Simulation summary

Q: What does PBEsol give for Rh8Cu (I4/mmm)?
A: The cell volume V (Z = 2) is 240.4 Å³.

Task: estimate the PET-OMAD-S (machine-learned potential) result for Hf3ZrN2 (Amm2, orthorhombic).
Answer: conventional cell volume 182.9 Å³ and number of atoms in the cell 12

Q: What does BLYP give for LiPtIn2 (Fm-3m, cubic)?
A: The cell volume V is 312.1 Å³, the number of atoms in the cell is 16 and the volume per atom is 19.51 Å³.

Q: What does SevenNet-0 (machine-learned potential) give for Zr8Co2N (C2/m, monoclinic)?
A: The volume of the conventional unit cell (Z = 2) is 416.8 Å³.

Q: What does LDA give for ZnPd2In (P4/mmm)?
A: The conventional cell volume (Z = 1) is 59.58 Å³.

Task: estimate the r²SCAN result for Pb4Zn2SeTe5 (P3m1, trigonal) (remark: doubtful: this method may have relaxed the cell to another structure than the given one).
Answer: volume of the unit cell 387.1 Å³, number of formula units Z 1 and volume per atom 32.26 Å³

Q: What does PET-OMat-S (machine-learned potential) give for NaIn2TiCl6 (R-3, rhombohedral)?
A: The unit cell volume (hexagonal axes) is 830.6 Å³ and the number of formula units Z is 3.

Q: What does r²SCAN give for Fe2Pd7Cu2 (C2/m, monoclinic)?
A: The volume of the conventional unit cell is 311.5 Å³ and the number of formula units Z is 2.

Task: estimate the PET-OMat-S (machine-learned potential) result for Ti4CuGaN2 (P-6m2, hexagonal).
Answer: volume of the unit cell 103.1 Å³ and number of atoms in the cell 8

Task: estimate the r2SCAN+rVV10 result for Ba2CeAg2S5 (C2/m).
Answer: volume of the conventional unit cell 503.6 Å³, number of formula units Z 2 and volume per atom 25.18 Å³

Task: estimate the r²SCAN result for Cs2MgSn (Cmcm).
Answer: volume of the unit cell (Z = 4) 721.8 Å³ and volume per atom 45.11 Å³

Task: estimate the PBEsol result for InAl2B2As5 (Cm, monoclinic).
Answer: unit cell volume (Z = 2) 391.3 Å³

Task: estimate the PBE result for USb2O6 (C2/m, monoclinic).
Answer: cell volume 293.6 Å³ and number of formula units Z 2

Q: What does r2SCAN+rVV10 give for Rb2ThPuS4 (P2/m, monoclinic)?
A: The cell volume V is 229.5 Å³ and the number of formula units Z is 1.

Q: What does r2SCAN+rVV10 give for Zn2SiSe4 (I-42m, tetragonal)?
A: The unit cell volume is 328.9 Å³, the number of atoms in the cell is 14 and the volume per atom is 23.49 Å³.

Q: What does LDA give for W5Cu (P4/mmm, tetragonal)?
A: The conventional cell volume is 88.94 Å³, the number of formula units Z is 1 and the volume per atom is 14.82 Å³.

Task: estimate the LDA result for Sc6RhP2 (P-62m, hexagonal).
Answer: cell volume (Z = 1) 162.1 Å³

Q: What does r2SCAN+D3(BJ)-ATM give for RbCuO (I4/mmm)?
A: The unit-cell volume is 513.2 Å³ and the number of formula units Z is 8.

Task: estimate the HSEsol result for Be4Ge5As6Te (F-43m, cubic).
Answer: unit cell volume (64 atoms) 1280 Å³

Q: What does HSE06 give for La3O8 (P-62m, hexagonal)?
A: The volume of the unit cell (11 atoms) is 199.6 Å³.

Task: estimate the r²SCAN result for AuCu3-type YPt3.
Answer: unit cell volume 68.80 Å³, number of formula units Z 1 and volume per atom 17.20 Å³

Task: estimate the SevenNet-0+D3(BJ) (machine-learned potential) result for γ-CuI (F-43m).
Answer: cell volume (Z = 4) 211.5 Å³

Task: estimate the r²SCAN result for Pd2AsTe3 (P-3m1, trigonal).
Answer: unit-cell volume (12 atoms) 281.6 Å³ and volume per atom 23.47 Å³

Task: estimate the r2SCAN+rVV10 result for Sr2PdO3 (Pmm2).
Answer: unit cell volume 180.4 Å³ and number of atoms in the cell 12